r2SCAN+U run on Cs2CoCl6 (Fm-3m, #225) finished: ρ = 3.32 g cm⁻³, signed distance to the hull of all other phases (positive above) = 120 meV atom⁻¹, total DOS at the Fermi energy = 1.00 per eV per atom
PBE activation and segregation energies in a Korhonen-type stress, solute and void model run on 100 nm-grained copper with Σ5(310) coincidence site lattice boundaries and an addition of 0.15% zirconium finished: base-10 logarithm of the lifetime in hours = 6.38
PBEsol run on rock salt hafnium carbide, at p = 12 GPa (remark: without LO-TO splitting) finished: highest phonon wavenumber at q = 0 (without LO–TO splitting) = 494 cm^-1
HSE06 run on SnBi2Te4 (F222, #22) finished: calculated band-gap energy = 0.00 eV
r2SCAN run on ScMn6Ga2Ge4 (P6/mmm) finished: ρ = 7.14 g cm⁻³, signed distance to the hull of all other phases (positive above) = 57 meV atom⁻¹, cohesive energy = 3.68 eV per atom, total DOS at the Fermi energy = 0.45 per eV per atom
r2SCAN run on Ta2H7SiAs3O18 (Pc) finished: magnetization M = 0.00 μB per atom
r2SCAN run on Ba13Ni2In4 (C2, #5) finished: ρ = 4.17 g cm⁻³, signed distance to the hull of all other phases (positive above) = 112 meV atom⁻¹, cohesive energy = 2.57 eV per atom
r2SCAN run on EuAuBi (P63mc) finished: ρ = 11.05 g cm⁻³, signed distance to the hull of all other phases (positive above) = 11 meV atom⁻¹, cohesive energy = 3.45 eV per atom, total DOS at the Fermi energy = 0.12 per eV per atom
r2SCAN+rVV10 run on U2O3Cl4 (C2/m, #12) finished: highest magnetic moment on any atom = 0.89 μB, saturation magnetization = 0.00 T, energy change from FM to the most stable non-FM ordering = -12 meV per magnetic atom
HSE06 run on NaLa(CO3)2 (Pmc2_1, #26) finished: calculated lowest direct bandgap = 6.69 eV, ρ = 3.88 g cm⁻³, signed distance to the hull of all other phases (positive above) = -18 meV atom⁻¹
r2SCAN run on KCu2S2 (Pnnm, #58), wavelength: 633, thickness: 10 finished: smallest principal plasma frequency ħω_p = 0.21 eV, ωp,mid/ωp,max (principal values) = 0.79, spectral width of the transparent region above the lowest plasmon frequency = 1.66 eV, spectral reflectance at 633 nm = 47 %, negative of the ratio of the real to the imaginary part of the permittivity at 633 nm = 0.54, CIELAB lightness = 54
PBEsol+D3(BJ)+SOC run on Al2AsSb (P-4m2) finished: harmonic mean of the directional hole effective masses = 0.182 m_e, Hill shear modulus = 33.56 GPa, E_Hill = 86.06 GPa, elastic stiffness constant C11 = 118.1 GPa, elastic stiffness constant C12 = 29.30 GPa
a fit to the RPA's screening (on r2SCAN's bands) run on CsCuO (Cmcm, #63) finished: range-separation parameter = 1.17 Å⁻¹
HSE06 run on Cd7Se6Cl2 (P-4m2, #115) finished: calculated band-gap energy = 1.76 eV
PBE run on Heusler Ru2CrGe finished: V/N = 13.5 A^3/atom
r2SCAN+rVV10 run on half-Heusler YNiSb finished: calculated lowest direct bandgap = 1.31 eV
r2SCAN+rVV10 run on orthorhombic GeS (Pnma) finished: calculated band-gap energy = 1.29 eV; vs experimental value: band gap 1.6 eV
rSCAN run on ScCuSn (F-43m, #216) finished: V/N = 19.8 A^3/atom
PBEsol run on NiRhAl (P3m1, #156) finished: Debye temperature (elastic) = 472.9 K
optB88-vdW run on antifluorite sodium oxide, [001] axis strained uniaxially by -1% finished: CBM effective mass = 0.34 m_e
r2SCAN run on SrRhSi3 (I4mm, #107) finished: V/N = 18.1 A^3/atom
r2SCAN+rVV10 run on RbSrLaI6 (P312, #149) finished: V/N = 52.6 A^3/atom
PBEsol run on CaMgPb2 (P4/mmm) finished: ρ = 7.44 g cm⁻³, total DOS at the Fermi energy = 0.40 per eV per atom
a test of r2SCAN's magnetic order (no splitting calculated) run on Y4MnFe3O12 (P2_1/c, #14) finished: average altermagnetic splitting ⟨ΔE⟩ from HSE06 = 0.000 eV